PET-MAD-S 1.6 (machine-learned potential) predicts that ScInN<sub>2</sub> in P4/mmm has a cell volume V of 47.93 Å³, a number of atoms in the cell of 4 and a volume per atom of 11.98 Å³.
PBEsol predicts that Cs<sub>4</sub>BeAs<sub>2</sub> in R-3m has a cell volume V (hexagonal axes) of 864.6 Å³ and a number of atoms in the cell of 21.
r²SCAN predicts that NbSbO4 in Pnna has a cell volume V of 331.7 Å³, a number of formula units Z of 4 and a volume per atom of 13.82 Å³.
r²SCAN gives Ga<sub>6</sub>AsSb<sub>5</sub> in R3 a cell volume (hexagonal axes, Z = 3) of 999.0 Å³ and a volume per atom of 27.75 Å³.
TM gives MgMoN2 in P63/mmc a unit cell volume (Z = 2) of 77.06 Å³ and a volume per atom of 9.633 Å³.
HSE06 predicts that CdZn<sub>2</sub>Se<sub>2</sub>Te in P3m1 has a conventional cell volume (Z = 1) of 161.9 Å³.
MACE-MPA-0 (machine-learned potential) gives WMn<sub>2</sub>In in P4/mmm a unit cell volume (Z = 1) of 61.42 Å³ and a volume per atom of 15.35 Å³.
MACE-MPA-0 (machine-learned potential) predicts that β-Ti3Au in Pm-3n has a conventional cell volume (8 atoms) of 131.8 Å³ and a volume per atom of 16.48 Å³.
LAK gives Ga<sub>2</sub>Al<sub>3</sub>N<sub>5</sub> in I4/mmm a volume of the conventional unit cell of 176.0 Å³ and a number of formula units Z of 2.
r²SCAN+rVV10 gives Mn<sub>2</sub>SnTe<sub>4</sub> in Pnma a cell volume of 849.0 Å³, a number of atoms in the cell of 28 and a volume per atom of 30.32 Å³.
MACE-MPA-0 (machine-learned potential) gives BaSrZr2O6 in Cmmm a unit cell volume of 299.7 Å³ and a number of formula units Z of 2.
r²SCAN gives TaCo in Pm-3m (remark: not the ground state) a unit cell volume of 29.00 Å³ and a number of atoms in the cell of 2.
MACE-MPA-0 (machine-learned potential) predicts that InGa<sub>2</sub>BAs<sub>4</sub> in R3m has a unit cell volume (hexagonal axes) of 547.1 Å³ and a number of atoms in the cell of 24.
MACE-MPA-0 (machine-learned potential) predicts that LuCo<sub>4</sub>Au in F-43m has a unit cell volume of 334.6 Å³ and a number of atoms in the cell of 24.
r²SCAN+rVV10 predicts that ZrMnZn<sub>4</sub> in F-43m has a unit cell volume (Z = 4) of 357.3 Å³.
PBEsol gives NaAgB<sub>2</sub>H<sub>8</sub> in P3m1 a volume of the conventional unit cell (12 atoms) of 133.6 Å³.
PBEsol gives Pb<sub>3</sub>Sn<sub>5</sub> in C222 a unit cell volume of 455.6 Å³ and a number of atoms in the cell of 16.
r²SCAN gives YScSb in P4/nmm a unit cell volume (6 atoms) of 154.2 Å³ and a volume per atom of 25.70 Å³.
PET-OMAD-S (machine-learned potential) predicts that SnPbS4 in I422 has a volume of the unit cell (12 atoms) of 268.2 Å³.
r²SCAN+U predicts that Ba<sub>5</sub>Ni<sub>5</sub>F<sub>29</sub> in P1 has a cell volume (39 atoms) of 544.0 Å³.
r²SCAN predicts that Sc<sub>4</sub>CoRh<sub>2</sub>Ga in R-3m has a unit-cell volume (hexagonal axes) of 407.0 Å³, a number of atoms in the cell of 24 and a volume per atom of 16.96 Å³.
HSE06 predicts that hafnia in Pmn2<sub>1</sub> has a cell volume of 66.84 Å³ and a number of formula units Z of 2.
HSE06 predicts that In2Ga2N3As in Pmm2 has a unit cell volume of 126.6 Å³ and a number of formula units Z of 1.
HSE06 predicts that Cs<sub>2</sub>KMoCl<sub>6</sub> in Fm-3m has a unit cell volume (Z = 4) of 1300 Å³.